At the PET-OMat-S (machine-learned potential) level, MoScN3 in Ama2, no. 40 shows a unit-cell volume of 265.7 Å³, a number of formula units Z of 4 and a volume per atom of 13.29 Å³. At the DFT (LDA) level, KTlS in P3m1 shows a conventional cell volume of 86.12 Å³ and a number of formula units Z of 1. According to DFT-PBEsol, Bi2OsLiO6 in R3, no. 146 has a unit-cell volume (hexagonal axes, Z = 3) of 377.0 Å³ and a volume per atom of 12.57 Å³. At the r2SCAN+rVV10 level, PdNi3Sb3 in Cmcm, no. 63 shows a cell volume V of 1385 Å³, a number of formula units Z of 12 and a volume per atom of 16.49 Å³. At the SG4 level, SnPdMg5 in P4/mmm, no. 123 shows a cell volume (7 atoms) of 146.6 Å³. At the MACE-MPA-0 (machine-learned potential) level, NiPtCo2 in Pmma, no. 51 shows a volume of the conventional unit cell of 98.19 Å³ and a number of atoms in the cell of 8. At the PET-OMat-S (machine-learned potential) level, antifluorite dilithium sulfide in Fm-3m, no. 225 shows a cell volume V (12 atoms) of 184.9 Å³. At the DFT (r2SCAN) level, Ba2Pd3In5 in Ibam shows a volume of the unit cell of 1042 Å³ and a number of formula units Z of 4. At the rev-vdW-DF2 level, NbOBrI2 in C2/m shows a volume of the unit cell of 582.9 Å³ and a number of atoms in the cell of 20. According to hybrid DFT (HSE06), AlCd2AgS4 in I-42m, no. 121 has a cell volume (Z = 2) of 374.6 Å³. At the DFT (r2SCAN) level, trihafnium tetranitride (Hf3N4) in Pnma, no. 62 shows a unit-cell volume (Z = 4) of 338.6 Å³. At the r2SCAN+U level, Li2Fe3OsO8 in Cc shows a volume of the unit cell (Z = 4) of 582.4 Å³ and a volume per atom of 10.40 Å³.